DFT results

GGA-PBEsol run on rhombohedral KNbO3 (R3m) finished: volume of the conventional unit cell (hexagonal axes, Z = 3) = 192.3 Å³
GGA-PBEsol run on TiPtAl2 (P4/mmm, No. 123) finished: volume of the conventional unit cell (Z = 1) = 60.36 Å³, volume per atom = 15.09 Å³
HSEsol run on Cs2PbO3 (Cmcm, No. 63) finished: volume of the conventional unit cell (Z = 4) = 518.9 Å³, volume per atom = 21.62 Å³
r2SCAN+rVV10 run on RbNaLaBr5 (C2/c, No. 15) finished: volume of the conventional unit cell (32 atoms) = 1226 Å³
r2SCAN meta-GGA run on AlBP2 (Pmn21) finished: volume of the conventional unit cell = 126.1 Å³, number of formula units Z = 2, volume per atom = 15.76 Å³
r2SCAN meta-GGA run on Mg2Ni3Cu (R-3m, No. 166) finished: volume of the conventional unit cell (hexagonal axes, 18 atoms) = 235.3 Å³
PBE+D3(BJ) run on Sb2S3 (Pnma, No. 62) finished: volume of the conventional unit cell (Z = 4) = 468.2 Å³
TPSS run on CsCl-type LiPd finished: volume of the conventional unit cell (2 atoms) = 25.93 Å³, volume per atom = 12.97 Å³
SevenNet-0 (machine-learned potential) run on Fe2CoNi (Pmmm) finished: volume of the conventional unit cell = 45.50 Å³, number of formula units Z = 1
PET-MAD-S 1.6 (machine-learned potential) run on Nb6ZnBi2 (P-62m, No. 189) finished: volume of the conventional unit cell = 176.4 Å³, number of formula units Z = 1, volume per atom = 19.60 Å³
HSE06 hybrid DFT run on Sr2HFCl2 (P-4m2, No. 115) finished: volume of the conventional unit cell (Z = 1) = 119.4 Å³, volume per atom = 19.89 Å³
r2SCAN+U+rVV10 run on CoTe2I4 (P2/c, No. 13) finished: volume of the conventional unit cell = 509.2 Å³, number of formula units Z = 2